Calculated properties

At the PBEsol level, BaSrLu2Se6 (Cm) (same cell size and shape as BaSrSc2Se6) shows a static dielectric constant of 15.9.
At the r2SCAN+rVV10 with HSE06 band edges level, N vacancy in C10H8Dy2N4O14S (C2/c) (site 8f at 0.11 0.29 0.11, in equilibrium with the phases into which the crystal would decompose) shows a midgap formation energy of 3.54 eV.